Crystal, Symmetry, Method, Remark, Result
MgPd2PtO6, "Cmmm, no. 65", r2SCAN+SOC, "The undoped crystal's own electrons and holes change the coefficient by 10 μV/K or more up to 10²⁰ per cm³ at 300 K, up to 10²⁰ at 600 K and up to 10²¹ at 900 K, and the second set's often at heavier doping and lower temperature too. Those values hang on the gap, and on giving electrons and holes the same relaxation time. r2SCAN usually makes a gap too narrow. HSE06 gives these bands a gap of 0.32 eV", intrinsic carrier concentration at room temperature 5.3e+19 cm^-3; intrinsic carrier concentration at 600 K 2.4e+20 cm^-3; intrinsic carrier concentration at 900 K 4.9e+20 cm^-3
ordered Hf0.75Zr0.25Pt, "Pm, no. 6", r²SCAN, -, interband contribution to ε2 at 3 eV 12; interband contribution to ε2 at 5 eV 12
NpPuI6, C2/c, r2SCAN+rVV10, -, net magnetization 1.1 μ_B/atom
TiRhPdGa, "F-43m, no. 216", r²SCAN, -, mean atomic volume 15 Å³/atom
Ti5Mn, "P4/mmm, no. 123", r²SCAN, -, intensity reflection coefficient at 450 nm 54 %; intensity reflection coefficient at 550 nm 51 %; intensity reflection coefficient at 633 nm 50 %; intensity reflection coefficient at 650 nm 50 %
Ca3Cd2P4, "C2/m, no. 12", HSE, -, ΔEf -0.8 eV/atom
C10H10Cl2N2OS, "P-1, no. 2", r2SCAN+rVV10 shifted to the HSE06 gap, -, refractive index in the long-wavelength limit 1.84; electronic contribution to the dielectric constant 3.37; real refractive index (589 nm) 1.90; long-wavelength birefringence 0.413; Δn(589 nm) 0.500; Abbe's number 15
B1 ScP, -, r²SCAN, -, Sc–P nearest-neighbor distance 2.66 Å